RbAuI3 (C2/m); r2SCAN and r2SCAN+rVV10; ω_LO,max: 195 cm^-1
(O2)2Al4(F2)F14 (P-1); r2SCAN+rVV10; formation energy from the elements: -2.62 eV per atom
TiTaB (Cmcm); r²SCAN; reflectance at 450 nm: 45 %; reflectance at 550 nm: 47 %; reflectance at 633 nm: 48 %; reflectance at 650 nm: 48 %
SiGe (P4122); HSE; calculated minimum vertical band gap: 0.987 eV
SbAt3 (R-3), 2D form, 2 layers thick; optB88-vdW; surface electron affinity (EA): 4.33 eV
Y8As3PS4 (R-3m); r²SCAN; maximum ρλ over the transport axes: 19.5 ×10⁻¹⁶ Ω m²
(110)-oriented PON surface (Ima2); r²SCAN; valence band maximum below the vacuum level: 8.60 eV
Mg2ZnS3 (Cc), Bi on the Mg site (site 2 of 2), on 1 of 12 sublattice sites; HSE; calculated maximum gap around the Fermi energy: 1.245 eV; calculated gap between the highest occupied and lowest unoccupied levels: 1.245 eV; net spin magnetic moment per cell: 1 μB; largest atomic spin magnetic moment: 0.308 μB
F as an interstitial at the interface of TiSi(010) on Si(110), 1.59×10¹⁴ per cm²; HSE (remark: another sort of site lies lower; the contact is strongly strained; an idealized interface; the same calculation in r2SCAN failed its lab check); E(interstitial in Si interior) − E(main interface site): 1.79 eV; E(Si site, 1st atomic layer of Si) − E(main interface site): -0.08 eV; relative energy of the interface interstitial (main interface site as zero): 0.00 eV; energy of an interstitial in bulk TiSi relative to the main interface site: 3.19 eV
(100)-oriented EuPdCd surface (Pnma), terminated by Eu over Cd; r²SCAN; shift of the outer Eu atoms toward the vacuum, relative to the slab midplane: -0.14 Å
Re3MnIr4 (Pmm2); r²SCAN; crystallographic density D_x: 20.36 g/cm^3; E_hull (compound itself excluded from the hull): 72 meV per atom; energy of cohesion: 7.08 eV per atom; Fermi-level density of states: 0.64 per eV per atom
Ca6SbAs3 (Cmc21); r2SCAN+rVV10 shifted to the HSE06 gap; calculated onset energy in excess of the band gap E_g: 0.13 eV; E_onset (direct absorption, α = 10/μm): 1.93 eV; direct absorption coefficient at 589 nm: 16 per μm; η_max of an ideal 0.5 μm thick solar cell (direct transitions only): 29.0 %
Cr(SO4)F (P-1); r2SCAN+U shifted to the HSE06 gap; refractive index at 589 nm at 41° to the c axis: 1.72; refractive index n at 17° from [010] (λ = 589 nm): 1.75; refractive index at 589 nm in a direction 36° from the a axis: 1.78
Zn2Cd2SSeTe2 (Amm2); GGA-PBEsol; mean separation ⟨d⟩ between zinc and its 4 closest neighbors: 2.528 Å
BaSe (P63/mmc); BEEF-vdW; elastic constant C33: 80.36 GPa; elastic constant C44: 18.53 GPa; Poisson's ratio from the Hill-averaged bulk and shear moduli: 0.269; polycrystalline longitudinal elastic wave velocity v_l: 3.443 km/s; transverse sound velocity v_t of the polycrystalline aggregate: 1.937 km/s; Debye characteristic temperature from elastic data: 192.2 K
NaLiY2F8 (Cmcm); r²SCAN; pressure coefficient of the band gap dE_g/dP: 41.2 meV/GPa; calculated slope of E_g versus the natural logarithm of volume: -3.40 eV; calculated direct band gap deformation potential ∂E_g,dir/∂ln V: -3.40 eV; modulus of hydrostatic compression: 82.5 GPa
Ti2Co3Ge (P63/mmc), lattice parameters set to Hf2Co3Ge values; BEEF-vdW; density of electronic states g(E) within roughly 0.4 eV on either side of the Fermi level: 1.312 states/eV per atom
(010)-oriented FePSe surface (P21/c), terminated by PSe over Fe, from the bulk band edges; HSE; surface electron affinity (EA): 4.62 eV
K2GdF5 (Pnma); r²SCAN; V_zz(K): 1.30 ×10²¹ V/m²; electric field gradient asymmetry η at the potassium nucleus: 0.96; size of the K NMR quadrupolar coupling C_Q: 1.89 MHz; K NQR frequency ν_NQR (highest line): 1.08 MHz; V_zz(Gd): -10.7 ×10²¹ V/m²; electric field gradient asymmetry η at the gadolinium nucleus: 0.49
Tm5Ge3C (P63/mcm); r²SCAN; 5d orbital population per Tm atom (occupied states): 2.0; 4s orbital population per Ge atom (occupied states): 1.4; centre of gravity of the occupied Ge 4s states with respect to the Fermi energy: -8.25 eV; 4p orbital population per Ge atom (occupied states): 3.2; centre of gravity of the occupied Ge 4p states with respect to the Fermi energy: -2.00 eV; 2p orbital population per C atom (occupied states): 3.3
YAu3B2 (P6/mmm); SevenNet-0 (machine-learned potential); elastic constant C44: 37.83 GPa; Poisson's ratio from the Hill-averaged bulk and shear moduli: 0.454; polycrystalline longitudinal elastic wave velocity v_l: 4.538 km/s; transverse sound velocity v_t of the polycrystalline aggregate: 1.315 km/s; Debye characteristic temperature from elastic data: 176.6 K
AlN/Al0.8125Ga0.1875N on Al0.1875Ga0.8125N(0001); HSE06+SOC (remark: this method failed a lab check: barrier for holes); valence band offset (AlN relative to Al0.8125Ga0.1875N): -0.058 eV
ScInTe3 (Cmc21), F on the Te site, 4a (0, 0.4, 0.69), allowed μ_i giving the lowest defect ΔH_f; r2SCAN+rVV10 with HSE06 band edges; formation energy at the VBM for charge state +1: 1.21 eV; formation energy at the VBM for charge state 0: 1.41 eV; formation energy at the VBM for charge state -1: 1.88 eV
PtIrSe4 (P2/m); r2SCAN+rVV10; shear modulus: 37.6 GPa; Young modulus: 95.6 GPa; negative ratio of transverse to axial strain: 0.27; crystallographic density D_x: 9.68 g/cm^3; modulus of hydrostatic compression: 59.3 GPa; Ranganathan–Ostoja-Starzewski anisotropy index: 1.7
BaSrMg2Ge2 (P4mm); r²SCAN; shear modulus: 28.2 GPa; Young modulus: 68.1 GPa; negative ratio of transverse to axial strain: 0.21; crystallographic density D_x: 4.20 g/cm^3; modulus of hydrostatic compression: 38.6 GPa; Ranganathan–Ostoja-Starzewski anisotropy index: 0.41
Ca2BeSiF2 (P63/mmc); HSE; calculated smallest direct gap: 1.14 eV
Cu2ZnAsS4 (I-42m); r²SCAN; shear modulus: 15.6 GPa; Young modulus: 43.8 GPa; negative ratio of transverse to axial strain: 0.40; crystallographic density D_x: 4.26 g/cm^3; modulus of hydrostatic compression: 76.0 GPa; Ranganathan–Ostoja-Starzewski anisotropy index: 0.08
BaSrAuP (F-43m), electrons; r2SCAN+SOC (remark: The undoped crystal's own electrons and holes change the coefficient by 10 μV/K or more up to 10¹⁹ per cm³ at 900 K, and the second set's often at heavier doping and lower temperature too. Those values hang on the gap, and on giving electrons and holes the same relaxation time. r2SCAN usually makes a gap too narrow. HSE06 gives these bands a gap of 0.91 eV); thermoelectric power (TEP) at 300 K with doping of 1e+18 per cubic centimetre: -482 μV/K; thermoelectric power (TEP) at 300 K with doping of 1e+19 per cubic centimetre: -287 μV/K; thermoelectric power (TEP) at 300 K with doping of 1e+20 per cubic centimetre: -116 μV/K; thermoelectric power (TEP) at 300 K with doping of 1e+21 per cubic centimetre: -35 μV/K
In3GaF6 (Fmmm), valence-band holes; HSE06+SOC; thermoelectric power (TEP) at 900 K with doping of 1e+18 per cubic centimetre: 688 μV/K; thermoelectric power (TEP) at 900 K with doping of 1e+19 per cubic centimetre: 490 μV/K; thermoelectric power (TEP) at 900 K with doping of 1e+20 per cubic centimetre: 294 μV/K; thermoelectric power (TEP) at 900 K with doping of 1e+21 per cubic centimetre: 123 μV/K
ZrTeS (C2/m); r2SCAN+rVV10; Fermi-level density of states: 0.043 per eV per atom
Na3Ti3Mo4Si4N16 (Pm); r²SCAN; formation energy from the elements: -1.07 eV per atom
Na2YHgF8 (P-1); HSE; calculated E_g: 2.15 eV